First-principles data

Task: estimate the r2SCAN meta-GGA result for Au3Lu3Sb4 (I-43d).
Answer: electron density of states mass 0.64 m_e, effective density of conduction states at 300 K 1.3e+19 per cm³, distance to the next conduction band 0.00 eV, hole mass 0.76 m_e, hole density of states mass 3.7 m_e and effective density of valence states at 300 K 1.8e+20 per cm³

Task: estimate the HSE06 hybrid DFT result for BaSc(BO3)2 (C2/c).
Answer: calculated band gap 0.6 eV

Task: estimate the r²SCAN+rVV10 result for (C8H6O4)(C4H4N2) (P-1).
Answer: electron density of states mass 8.0 m_e, effective density of conduction states at 300 K 5.6e+20 per cm³, distance to the next conduction band 0.04 eV, hole mass 2.2 m_e, hole density of states mass 4.3 m_e and effective density of valence states at 300 K 2.2e+20 per cm³

Q: What does r2SCAN meta-GGA give for BiO6Pb2V (Pnma)?
A: The energy above hull is 20 meV/atom, the cohesive energy is 4.75 eV/atom, the density is 7.37 g/cm³ and the formation energy with spin-orbit coupling is -1.680 eV/atom.

Q: What does r²SCAN+rVV10 give for F5TeTl (Pnma)?
A: The rms displacement along one axis at 0 K (Tl) is 0.045 Å, the rms displacement along one axis at 0 K (Te) is 0.041 Å and the rms displacement along one axis at 0 K (F) is 0.076 Å.

Task: estimate the r2SCAN meta-GGA result for In2Mg3Pd (Cmmm).
Answer: permittivity at 633 nm (ε1) -24 and permittivity at 633 nm (ε2) 16

Task: estimate the r2SCAN meta-GGA result for Ag2AlY6 (Immm).
Answer: electrons per atom (filled shells, Y 4d) 2.0, band centre from the Fermi level (filled shells, Y 4d) -1.30 eV, electrons per atom (filled shells, Ag 4d) 9.7, band centre from the Fermi level (filled shells, Ag 4d) -5.47 eV, electrons per atom (filled shells, Al 3p) 2.6 and band centre from the Fermi level (filled shells, Al 3p) -1.73 eV

Task: estimate the r²SCAN+rVV10 result for Bi3Sn4 (I-43d).
Answer: shear modulus 10 GPa and Young's modulus 29 GPa

Task: estimate the r2SCAN meta-GGA result for GeTaV (P4/nmm).
Answer: mean Bader charge (Ta) 0.91 e, mean Bader charge (V) 0.61 e and mean Bader charge (Ge) -1.52 e

Q: What does r2SCAN meta-GGA give for BiPd8 (I4/mmm)?
A: The states at the Fermi level is 1.02 per eV per atom.

Q: What does r2SCAN meta-GGA give for TiTa2Fe8Al (P3m1)?
A: The magnetisation is 1.12 T and the spin polarisation at Fermi level is 19 %.

Task: estimate the PET-OMAD-S (machine-learned potential) result for AgO4S (P-1) (under biaxial strain of -3% in the (010) plane).
Answer: volume 14 Å³/atom

Q: What does r2SCAN meta-GGA give for Nb4O5 (P4_2/nmc)?
A: The formation energy is -2.4 eV/atom.

Q: What does r²SCAN+rVV10 give for (NH4)2CO3·H2O (Pnma)?
A: The mean Bader charge (C) is 2.34 e, the mean Bader charge (H) is 0.53 e, the mean Bader charge (O) is -1.29 e and the mean Bader charge (N) is -1.25 e.

Task: estimate the r²SCAN+U result for C2CaMnO6 (R-3).
Answer: hole mass (in the ab plane) 11 m_e

Q: What does SevenNet-l3i5 (machine-learned potential) give for BiO6SbSr2 (R-3)?
A: The bulk modulus is 119 GPa.

Task: estimate the SG4 result for FeHfMnNb (F-43m).
Answer: volume 14 Å³/atom

Task: estimate the HSE06 hybrid DFT result for CaNb2O(P4O13)(P2O7) (C2/m).
Answer: calculated least direct gap 4.05 eV and calculated band gap with spin-orbit coupling 4.05 eV

Q: What does r²SCAN+U give for Fe2HfSnO6 (P1)?
A: The electrons per atom (filled shells, Fe 3d) is 6.2, the band centre from the valence band top (filled shells, Fe 3d) is -3.44 eV, the electrons per atom (filled shells, Hf 5d) is 1.7, the band centre from the valence band top (filled shells, Hf 5d) is -5.09 eV, the electrons per atom (filled shells, Sn 5s) is 0.6 and the band centre from the valence band top (filled shells, Sn 5s) is -8.17 eV.

Task: estimate the r2SCAN meta-GGA result for CaPtSn2 (P21/m).
Answer: mean Bader basin volume (Ca) 15.2 Å³, mean Bader basin volume (Pt) 28.8 Å³ and mean Bader basin volume (Sn) 27.4 Å³

Q: What does r²SCAN+SOC give for n-type carriers in Cs2O4U (I4/mmm) (remark: The undoped crystal's own electrons and holes change the coefficient by 10 μV/K or more up to 10¹⁸ per cm³ at 900 K, and the second set's often at heavier doping and lower temperature too. Those values hang on the gap, and on giving electrons and holes the same relaxation time. r2SCAN usually makes a gap too narrow. HSE06 gives these bands a gap of 3.00 eV; The electrons are so heavy that they may hop rather than move in bands, which the calculation assumes)?
A: The Seebeck coefficient at 900 K (doping 1e+18 per cm³) is -822 μV/K, the Seebeck coefficient at 900 K (doping 1e+19 per cm³) is -671 μV/K, the Seebeck coefficient at 900 K (doping 1e+20 per cm³) is -473 μV/K and the Seebeck coefficient at 900 K (doping 1e+21 per cm³) is -278 μV/K.

Q: What does HSE06, with r²SCAN's spin-orbit correction give for As8CdSi4Zn3 (P1)?
A: The calculated band gap in the cell is 1.77 eV.

Q: What does r²SCAN+U give for Fe3Mn3O16Te2 (P1)?
A: The magnetisation is 0.38 T.

Task: estimate the r2SCAN meta-GGA result for Ba2CdO2Se2Zn (P3m1).
Answer: mean Bader basin volume (Ba) 26.7 Å³, mean Bader basin volume (Cd) 21.0 Å³, mean Bader basin volume (Zn) 14.9 Å³, mean Bader basin volume (O) 18.1 Å³ and mean Bader basin volume (Se) 34.3 Å³

Task: estimate the optPBE-vdW result for CaPd4Sn2 (101) (I4/mcm) (d_slab = 14.5 Å) (remark: doubtful: it includes the strain energy of another functional's geometry).
Answer: surface energy 1.1 J/m2

Task: estimate the DFT (PBEsol) result for InMg3Ni2Rh2 (Fmmm) (under biaxial strain of -1.5% in the (100) plane).
Answer: lowest optical phonon at the zone centre (negative if imaginary) 58.02 cm⁻¹

Q: What does r2SCAN meta-GGA give for BaGaInRh2 (P4/nmm)?
A: The reflectance (450 nm) is 55 %, the reflectance (550 nm) is 54 %, the reflectance (633 nm) is 58 % and the reflectance (650 nm) is 59 %.

Task: estimate the HSE06+SOC result for OSTh (P4/nmm).
Answer: undoped Seebeck coefficient (a, 900 K) -383 μV/K and undoped Seebeck coefficient (c, 900 K) -63 μV/K

Q: What does r2SCAN meta-GGA give for BaSr3Bi4O12 (P1)?
A: The electrons per atom (filled shells, O 2p) is 5.1 and the band centre from the valence band top (filled shells, O 2p) is -2.71 eV.

Q: What does r²SCAN+rVV10 give for AsCuGeTe (P2_1/c)?
A: The density is 5.83 g/cm³, the energy above competing phases is 52 meV/atom, the cohesive energy is 3.47 eV/atom and the states at Fermi level is 0.15 per eV per atom.

Q: What does r2SCAN meta-GGA give for Au4Cu3Ga (Cmmm)?
A: The volume is 16 Å³/atom.

Q: What does r²SCAN+SOC give for C12H14O2 (P-1)?
A: The valence spin splitting is 0.00 meV, the valence spin splitting coefficient α is 0.00 eV Å, the conduction spin splitting is 0.00 meV and the conduction spin splitting coefficient α is 0.00 eV Å.